First-principles data

Within r²SCAN, monoclinic In3Sr3Zn in No. 12 is found to have a bulk modulus of 33 GPa.
tetragonal Au2NbZn3 in No. 123 was studied in PET-OMat-S (machine-learned potential), where its bulk modulus equals 122 GPa.
Within r²SCAN, tetragonal AlAu3Ca2Ga4 in No. 115 is found to have a bulk modulus of 82 GPa.
Within r²SCAN+U, orthorhombic CuMnO4V in No. 63 is found to have a bulk modulus of 121 GPa.
Within r²SCAN+rVV10, monoclinic C6H8O4Zn in No. 13 is found to have a bulk modulus of 22 GPa.
Within r²SCAN, hexagonal Ga3NbTi5 in No. 193 is found to have a bulk modulus of 132 GPa.
Within r²SCAN, tetragonal InNbRh2 in No. 139 is found to have a bulk modulus of 211 GPa.
CrTa17N9 in P1 was studied in r²SCAN, where its bulk modulus equals 288 GPa.
rhombohedral As2CdK4 in No. 166 was studied in r²SCAN+rVV10, where its bulk modulus equals 17 GPa.
La2RhN3 in Immm was studied in r²SCAN, where its bulk modulus equals 159 GPa.
hexagonal Al3La2Sn in No. 191 was studied in r²SCAN, where its bulk modulus equals 65 GPa.
Within HSE06, cubic AuBiSn in No. 216 is found to have a bulk modulus of 70 GPa.
Within HISS, orthorhombic Ag2BaCdZn in No. 22 is found to have a bulk modulus of 38 GPa.
monoclinic lithium iron(III) pyrophosphate (LiFeP2O7) in No. 4 was studied in r²SCAN+U, where its bulk modulus equals 68 GPa.
orthorhombic AsCoV in No. 62 was studied in PBEsol, where its bulk modulus equals 208 GPa.
Within PBEsol, tetragonal AuLa2Sr in No. 99 is found to have a bulk modulus of 30 GPa.
Within r²SCAN, Zr4PdPt3 in Pm is found to have a bulk modulus of 169 GPa.
rhombohedral MnO6Sc2Sn in No. 146 was studied in r²SCAN+U, where its bulk modulus equals 175 GPa.
EuTi16Ge15O48 in R3 was studied in r²SCAN+U+rVV10, where its bulk modulus equals 54 GPa.
monoclinic O9Sr2V3 in No. 9 was studied in r²SCAN+U, where its bulk modulus equals 90 GPa.
Within r²SCAN, tetragonal NaPb in No. 142 is found to have a bulk modulus of 18 GPa.
Within r²SCAN, cubic CrMoTa2 in No. 225 is found to have a bulk modulus of 233 GPa.
Within r²SCAN, AuS in C2/m is found to have a bulk modulus of 23 GPa.
orthorhombic Al3PtZr3 in No. 63 was studied in r²SCAN, where its bulk modulus equals 129 GPa.